First-principles data

Crystal, Method, Remark, Result
amorphous Hf63La37 oxide, r2SCAN+rVV10, a learned potential made the glass, specific heat capacity in the harmonic approximation at 100 K 0.133 J g⁻¹ K⁻¹; specific heat capacity in the harmonic approximation at 150 K 0.191 J g⁻¹ K⁻¹; specific heat capacity in the harmonic approximation at 200 K 0.235 J g⁻¹ K⁻¹; specific heat capacity in the harmonic approximation at 250 K 0.266 J g⁻¹ K⁻¹; specific heat capacity in the harmonic approximation at 300 K 0.288 J g⁻¹ K⁻¹; specific heat capacity in the harmonic approximation at 400 K 0.316 J g⁻¹ K⁻¹
"amorphous zirconium lutetium oxynitride (Lu/(Zr+Lu) = 0.33, N/(N+O) = 0.5)", r2SCAN+rVV10, a learned potential made the glass, specific heat capacity in the harmonic approximation at 100 K 0.144 J g⁻¹ K⁻¹; specific heat capacity in the harmonic approximation at 150 K 0.215 J g⁻¹ K⁻¹; specific heat capacity in the harmonic approximation at 200 K 0.269 J g⁻¹ K⁻¹; specific heat capacity in the harmonic approximation at 250 K 0.309 J g⁻¹ K⁻¹; specific heat capacity in the harmonic approximation at 300 K 0.338 J g⁻¹ K⁻¹; specific heat capacity in the harmonic approximation at 400 K 0.374 J g⁻¹ K⁻¹
amorphous Ge0.3Te0.34Se0.36, r2SCAN+rVV10, a learned potential made the glass, specific heat capacity in the harmonic approximation at 100 K 0.194 J g⁻¹ K⁻¹; specific heat capacity in the harmonic approximation at 150 K 0.226 J g⁻¹ K⁻¹; specific heat capacity in the harmonic approximation at 200 K 0.241 J g⁻¹ K⁻¹; specific heat capacity in the harmonic approximation at 250 K 0.250 J g⁻¹ K⁻¹; specific heat capacity in the harmonic approximation at 300 K 0.255 J g⁻¹ K⁻¹; specific heat capacity in the harmonic approximation at 400 K 0.260 J g⁻¹ K⁻¹
amorphous In93Si7 oxide, r2SCAN+rVV10, a learned potential made the glass, specific heat capacity in the harmonic approximation at 500 K 0.429 J g⁻¹ K⁻¹; specific heat capacity in the harmonic approximation at 600 K 0.442 J g⁻¹ K⁻¹